According to r²SCAN, RbK₂Bi (#187) has a cell volume (8 atoms) of 378.6 Å³ and a volume per atom of 47.32 Å³. According to r²SCAN, SrNbVO₆ (#14) has a volume of the unit cell of 511.6 Å³ and a number of atoms in the cell of 36.